r2SCAN predicts that α-Ge3N4 has a cell volume (Z = 4) of 348.2 Å³ and a volume per atom of 12.44 Å³.